Simulation summary

| crystal | space group | case | theory | Sn Mössbauer isomer shift with respect to CaSnO3 or SnO2 [mm/s] | tin quadrupole splitting Δ [mm/s] | tin electric field gradient (V_zz) [×10²¹ V/m²] | η_Q(Sn) |
|---|---|---|---|---|---|---|---|
| La6In5Sn | Immm, orthorhombic | Mössbauer hyperfine parameters of 119Sn | r²SCAN | 2.05 | -0.27 | 3.09 | 0.54 |